We ran optB88-vdW on trigonal Se [P3121] (remark: doubtful: it relaxed to a cell whose proportions differ from the given one's by over 8%) and found that its volume of the conventional unit cell (3 atoms) is 78.67 Å³.

We ran optB86b-vdW on monoclinic NbOBr2 [C2, no. 5] and found that its unit-cell volume (Z = 4) is 366.9 Å³.

When tetragonal Pb2STe [I-42d, no. 122] is calculated with r²SCAN, the cell volume is 663.7 Å³ and the number of formula units Z is 4.

We ran HSE06 on CsTa3O6(SeO3)2 [P-3m1] and found that its conventional cell volume is 289.1 Å³ and its number of formula units Z is 1.

When SrRh6Sn3As [P-6m2] is calculated with PET-OMAD-S (machine-learned potential), the unit-cell volume is 191.5 Å³ and the number of atoms in the cell is 11.

We ran r2SCAN+rVV10 on tetragonal TlMgBr2Cl [P4/mmm, no. 123] and found that its conventional cell volume is 136.2 Å³ and its number of atoms in the cell is 5.

When GaInCr2O8 [P-3m1] is calculated with PBEsol, the conventional cell volume (12 atoms) is 176.4 Å³.

We ran PBE on orthorhombic Pb2HfZrO6 [Pmm2, no. 25] and found that its unit-cell volume (10 atoms) is 147.4 Å³.

We ran PET-MAD-S 1.6 (machine-learned potential) on rock-salt NaF [Fm-3m, no. 225] and found that its unit cell volume is 97.16 Å³ and its number of atoms in the cell is 8.

We ran MACE-MPA-0 (machine-learned potential) on CuHg2AlTeS3 [P1] and found that its unit cell volume is 199.6 Å³, its number of formula units Z is 1 and its volume per atom is 24.95 Å³.

When orthorhombic MnPd6Au3 [Pbam, no. 55] is calculated with r²SCAN, the volume of the conventional unit cell (Z = 2) is 314.4 Å³ and the volume per atom is 15.72 Å³.

When W5Au [Cmmm] is calculated with HSE06, the unit cell volume is 191.9 Å³ and the number of formula units Z is 2.